DFT results

compound & symmetry & theory & remark & result \\
\hline
bismuth vanadium oxide (BiV2O6) & P21/m, #11 & r2SCAN & - & total spin moment 1.00 μB per formula unit \\
neptunium cobalt silicide (NpCo2Si2) & I4/mmm, #139 & PBEsol+SOC & not the ground state & magnetic moment 3.25 μB per formula unit \\
intermetallic YHfFe4 & F-43m, #216 & LDA & - & net moment 5.65 μB/formula unit \\
SbFeS3 & R3c, #161 & PBEsol & - & magnetic moment 0.00 μB/formula unit \\
ruthenium vanadium oxide (Ru2VO6) & P-421m, #113 & r2SCAN+U & the magnetic order is undecided & total magnetic moment per formula unit 1.02 Bohr magnetons \\
LiMnAlF6 & P321 & PBE+U & - & total spin moment per formula unit 5.00 μB \\
Rb2MgZn2Sn2S8 & C2, #5 & r2SCAN & - & total magnetic moment 0.00 μB per formula unit \\
silver copper gold sulfide (Ag3Cu3Au2S4) & R-3m, #166 & r2SCANh & - & total spin moment 0.00 μB per formula unit \\